DFT results

Crystal & Space group & Functional & Result & measured \\
\hline
YCu$_2$Sb$_2$ & #63 & r2SCAN & convex hull distance ΔE$_{hull}$ 35 meV/atom; cohesive energy (E$_{coh}$) 3.93 eV atom⁻¹; total density of states (TDOS) at E$_F$ 0.23 per eV per atom; bare linear specific-heat coefficient γ$_b$ 2.75 mJ/(mol K²); theoretical density 7.42 g/cm3; ΔE$_f$ with SOC -0.525 eV atom⁻¹ & - \\
monoclinic triiron tetraselenide (Fe3Se4) & #12 & r2SCAN+rVV10 & convex hull distance ΔE$_{hull}$ 57 meV/atom; cohesive energy (E$_{coh}$) 3.99 eV atom⁻¹; total density of states (TDOS) at E$_F$ 0.19 per eV per atom; bare linear specific-heat coefficient γ$_b$ 3.22 mJ/(mol K²); theoretical density 6.07 g/cm3 & density 6.52 g/cm³ (monoclinic, pseudo NiAs type, powder, 293 K, X-ray density from cell, neutron diffraction) \\
Co2AuSn4 & R-3m & PBEsol+DMFT & Sommerfeld constant 10.570 mJ/(mol K²) & - \\
Rh$_2$PdB$_2$ & #9 & r2SCAN & convex hull distance ΔE$_{hull}$ 79 meV/atom; cohesive energy (E$_{coh}$) 5.78 eV atom⁻¹; total density of states (TDOS) at E$_F$ 0.30 per eV per atom; bare linear specific-heat coefficient γ$_b$ 3.55 mJ/(mol K²); theoretical density 9.77 g/cm3 & - \\